{"formula": "wurtzite BeO", "sg": "P63mc", "case": "Be vacancy", "xc": "r²SCAN with HSE06 band edges", "remark": "further charges may be stable", "ZPL (e⁻ capture at q = -1) [eV]": 6.17, "E_rel (e⁻ capture at q = -1) [eV]": 1.31, "average phonon energy for electron capture in charge state -1 [meV]": 111, "lower bound on the HR factor for electron capture at charge -1": 11.8, "classical energy barrier to non-radiative electron capture by the defect in charge state -1 [eV]": 4.50, "peak emission energy Eem for electron capture at charge -1 (if radiative) [eV]": 4.86}